Simulation summary

formula & space group & theory & result \\
\hline
monoclinic In$_{2}$P$_{2}$O$_{7}$ & P2$_{1}$/c, monoclinic & r2SCAN & electronic contribution to the dielectric constant 3.10; ε$_{ion}$ 12.2; refr. index 1.76; birefringence magnitude 0.010; below-gap reflectance 0.076; α$_{el}$ 15.9 Å³ per formula unit \\
MgHgS2 & R3m & HSE06 & electronic contribution to the dielectric constant 5.37; refr. index 2.32; birefringence magnitude 0.071; below-gap reflectance 0.158; α$_{el}$ 13.8 Å³ per formula unit \\
tetragonal MnNaCs$_{2}$F$_{6}$ & I4/mmm, tetragonal & r²SCAN+U and HSE06 & electronic contribution to the dielectric constant 2.30; ε$_{ion}$ 4.35; refr. index 1.52; birefringence magnitude 0.034; below-gap reflectance 0.042; α$_{el}$ 12.0 Å³ per formula unit \\
monoclinic UO$_{2}$(H$_{2}$AsO$_{4}$)$_{2}$·H$_{2}$O & C2/c, monoclinic & HSE06 & electronic contribution to the dielectric constant 2.85; refr. index 1.69; birefringence magnitude 0.061; below-gap reflectance 0.066; α$_{el}$ 19.0 Å³ per formula unit \\
trigonal AlLaTeO$_{6}$ & P-31c, trigonal & HSE06 & electronic contribution to the dielectric constant 3.38; refr. index 1.84; birefringence magnitude 0.024; below-gap reflectance 0.087; α$_{el}$ 12.3 Å³ per formula unit \\
triclinic BiMnO$_{5}$As & P-1, triclinic & HSE06 & electronic contribution to the dielectric constant 3.94; refr. index 1.98; birefringence magnitude 0.105; below-gap reflectance 0.109; α$_{el}$ 13.2 Å³ per formula unit \\
cubic AlRhFeHf & F-43m, cubic & HSE06 & electronic contribution to the dielectric constant 28.1; refr. index 5.30; birefringence magnitude 0.000; below-gap reflectance 0.466; α$_{el}$ 12.4 Å³ per formula unit \\
orthorhombic GeB$_{4}$O$_{7}$ & Pmn2$_{1}$, orthorhombic & HSE06 & electronic contribution to the dielectric constant 3.44; refr. index 1.85; birefringence magnitude 0.042; below-gap reflectance 0.090; α$_{el}$ 10.6 Å³ per formula unit \\
monoclinic Na$_{4}$B$_{2}$O$_{5}$ & C2/c, monoclinic & HSE06 & electronic contribution to the dielectric constant 2.30; refr. index 1.52; birefringence magnitude 0.053; below-gap reflectance 0.042; α$_{el}$ 8.88 Å³ per formula unit \\
orthorhombic Tl$_{2}$PbCuN$_{6}$O$_{12}$ & Fmmm, orthorhombic & r²SCAN and HSE06 & electronic contribution to the dielectric constant 3.43; ε$_{ion}$ 12.1; refr. index 1.85; birefringence magnitude 0.087; below-gap reflectance 0.089; α$_{el}$ 32.7 Å³ per formula unit \\
CaBiCuSe3 & P21/m & HSE06 & electronic contribution to the dielectric constant 9.04; refr. index 3.01; birefringence magnitude 0.324; below-gap reflectance 0.251; α$_{el}$ 25.7 Å³ per formula unit \\
monoclinic TlBSe$_{3}$ & Cc, monoclinic & r2SCAN & electronic contribution to the dielectric constant 7.19; ε$_{ion}$ 13.8; refr. index 2.68; birefringence magnitude 0.329; below-gap reflectance 0.209; α$_{el}$ 20.2 Å³ per formula unit \\
CsSbS6 & P21/c & HSE06 & electronic contribution to the dielectric constant 4.88; refr. index 2.21; birefringence magnitude 0.283; below-gap reflectance 0.142; α$_{el}$ 30.7 Å³ per formula unit \\
hexagonal VGaO$_{3}$ & P6$_{3}$/mmc, hexagonal & HSE06 & electronic contribution to the dielectric constant 4.20; refr. index 2.05; birefringence magnitude 0.093; below-gap reflectance 0.119; α$_{el}$ 6.40 Å³ per formula unit \\
monoclinic Pb$_{3}$Se$_{2}$O$_{6}$I$_{2}$ & C2/c, monoclinic & HSE06 & electronic contribution to the dielectric constant 4.67; refr. index 2.16; birefringence magnitude 0.235; below-gap reflectance 0.135; α$_{el}$ 37.5 Å³ per formula unit \\
trigonal Al$_{3}$Ca$_{3}$SbSi$_{2}$O$_{14}$ & P321, trigonal & r2SCAN & electronic contribution to the dielectric constant 2.96; ε$_{ion}$ 11.1; refr. index 1.72; birefringence magnitude 0.010; below-gap reflectance 0.070; α$_{el}$ 25.9 Å³ per formula unit \\